Simulation summary

KBiTe$_2$ (#166), temperature: 600, bands: hse06, carriers: holes, doping: 19
functional: AMSET without the carriers' screening of phonons (r2SCAN's bands fitted to HSE06's, with spin-orbit coupling)
μ$_h$ (AMSET, 600 K): 3 cm2/V·s
hole mobility μ$_h$ at 600 K along the second-highest-mobility axis (AMSET): 4 cm2/V·s
fraction of hole scattering due to polar phonons in the pure crystal at 600 K: 95 %
Fröhlich scattering rate for holes in the pristine material at 600 K: 449.0 per ps
hole mobility at p = 10¹⁹ cm⁻³ and 600 K (AMSET): 2 cm2/V·s
hole conductivity σ$_p$ from AMSET (10¹⁹ holes/cm³, 600 K): 4 S/cm

orthorhombic indium monosulfide
functional: AMSET without the carriers' screening of phonons (r2SCAN's bands fitted to HSE06's, with spin-orbit coupling)
μ$_h$ (AMSET, 600 K): 24 cm2/V·s
(S²σ)_max for hole doping (AMSET, T = 600 K): 6.8 μW/(cm K²)
p-type Seebeck coefficient S (10¹⁹ cm⁻³, 600 K, AMSET): 333 uV/K
peak p-type ZT at 600 K with an assumed lattice thermal conductivity: 0.33
hole mobility μ$_h$ at 600 K along the second-highest-mobility axis (AMSET): 27 cm2/V·s
Fröhlich scattering rate for holes in the pristine material at 600 K: 141.4 per ps